According to r²SCAN+rVV10, monoclinic Ca2Ag3Cl8 in C2/m, #12 has an energy above hull of 61 meV/atom, a cohesive energy of 3.47 eV/atom and a density of 3.49 g/cm³. At the r²SCAN+rVV10 level, monoclinic Zn(H2PO4)2·2H2O in P2_1/c, #14 shows an energy above hull of 0.0 meV/atom, a cohesive energy of 4.27 eV/atom and a density of 2.68 g/cm³. According to r²SCAN+rVV10, monoclinic HfI2Cl2 in P2/c, #13 has an energy above hull of 6 meV/atom, a cohesive energy of 4.03 eV/atom, a density of 4.86 g/cm³ and a formation energy with spin-orbit coupling of -1.582 eV/atom. In experiments on CuSO4 (Pnma), the cohesive energy is 2385.2 kJ/mol (298 K). In experiments on CuSO4 (chalcocyanite, Pnma), the density is 3.89 g/cm³ (calculated from the cell, X-ray cell). According to r²SCAN+rVV10, orthorhombic CuSO4 in Pban, #50 has an energy above hull of 86 meV/atom, a cohesive energy of 4.28 eV/atom and a density of 3.86 g/cm³. At the r2SCAN level, monoclinic RbAgYF5 in C2/c, #15 shows an energy above hull of 93 meV/atom, a cohesive energy of 4.72 eV/atom and a density of 4.16 g/cm³. At the r2SCAN level, monoclinic KLiP2O6 in P2_1/c, #14 shows an energy above hull of 9 meV/atom, a cohesive energy of 5.08 eV/atom and a density of 2.44 g/cm³. At the r²SCAN+rVV10 level, monoclinic Rb2PuO2Cl4 in C2/m, #12 shows an energy above hull of 0.0 meV/atom, a cohesive energy of 4.16 eV/atom, a density of 4.24 g/cm³ and a formation energy with spin-orbit coupling of -2.378 eV/atom. According to r²SCAN+U, orthorhombic Rb2CuF4 in Cmce, #64 has an energy above hull of 0.0 meV/atom and a density of 4.33 g/cm³. At the r2SCAN level, orthorhombic RbCuHgF6 in Imma, #74 shows an energy above hull of 0.0 meV/atom, a cohesive energy of 3.17 eV/atom, a density of 5.55 g/cm³ and a formation energy with spin-orbit coupling of -2.008 eV/atom. At the r²SCAN+U level, monoclinic CuSc2(P2O7)2 in P2_1/c, #14 shows an energy above hull of 0.0 meV/atom and a density of 2.87 g/cm³. According to r²SCAN+rVV10, C2H9N4O4PS in P-1 has an energy above hull of 49 meV/atom, a cohesive energy of 4.30 eV/atom and a density of 1.72 g/cm³. At the r²SCAN+rVV10 level, tetragonal Fr2AsCl5 in I4mm, #107 shows an energy above hull of 40 meV/atom, a density of 4.15 g/cm³ and a formation energy with spin-orbit coupling of -1.623 eV/atom. According to r²SCAN+rVV10, tetragonal In2TeSe2 in I4_1md, #109 has an energy above hull of 9 meV/atom, a cohesive energy of 3.22 eV/atom, a density of 5.05 g/cm³ and a formation energy with spin-orbit coupling of -0.579 eV/atom. According to r²SCAN+rVV10, monoclinic Sr6BiAs2I3 in C2/m, #12 has an energy above hull of 11 meV/atom, a cohesive energy of 3.68 eV/atom, a density of 4.73 g/cm³ and a formation energy with spin-orbit coupling of -1.611 eV/atom. According to r2SCAN, tetragonal SrHgF4 in P4/mmm, #123 has an energy above hull of 11 meV/atom, a cohesive energy of 3.88 eV/atom, a density of 6.64 g/cm³ and a formation energy with spin-orbit coupling of -2.905 eV/atom. According to r2SCAN, monoclinic BaSrCuO3 in C2/m, #12 has an energy above hull of 7 meV/atom, a cohesive energy of 4.95 eV/atom and a density of 5.93 g/cm³.